Computed values

At the r²SCAN level, AlMg2Sm3 [P4/mmm] (remark: 4f moments left out; the magnetic order is undecided) shows a net magnetization of 0.0 μB/atom.

At the r²SCAN level, SnIrHf [F-43m] shows a net magnetization of 0.0 μB/atom.